Simulation summary

Formula; Symmetry; Theory; Constant-pressure heat capacity C_p at 300 K computed with the r2SCAN functional [J/(mol K)]; measured
zinc beryllium telluride ZnBe2Te3; Cc; r²SCAN, quasi-harmonic to first order, at constant pressure, with the electrons' part, if any; 133.2; -
NiZn2; Immm; r²SCAN, quasi-harmonic to first order, at constant pressure, with the electrons' part, if any; 74.1; -
alpha-Al11La3; -; r²SCAN, quasi-harmonic to first order, at constant pressure, with the electrons' part, if any; 330; -
CaScO4B; Pnma; r²SCAN, quasi-harmonic to first order, at constant pressure, with the electrons' part, if any; 121.1; -
yttrium tungsten oxide Y2WO6; P2/c; r²SCAN, quasi-harmonic to first order, at constant pressure, with the electrons' part, if any; 172.8; -
Nb-Co compound NbCo; Pm-3m; r²SCAN, quasi-harmonic to first order, at constant pressure, with the electrons' part, if any; 47.6; -
magnesium cobalt oxide Mg6CoO7; R-3; r²SCAN, quasi-harmonic to first order, at constant pressure, with the electrons' part, if any; 269; -
niobium silicide Nb3Si2; P4/mbm; r²SCAN, quasi-harmonic to first order, at constant pressure, with the electrons' part, if any; 112.5; -
barium indium oxide Ba3In2O6; I4/mmm; r²SCAN+rVV10, quasi-harmonic to first order, at constant pressure, with the electrons' part, if any; 243; -
La2O4; C2/m; r²SCAN, quasi-harmonic to first order, at constant pressure, with the electrons' part, if any; 127.2; -
Ta4MoC4; I4/m; r²SCAN, quasi-harmonic to first order, at constant pressure, with the electrons' part, if any; 170.1; -
rankinite (Ca3Si2O7); -; r²SCAN, quasi-harmonic to first order, at constant pressure, with the electrons' part, if any; 215; heat capacity 51.24 cal/(mol K) (298 K)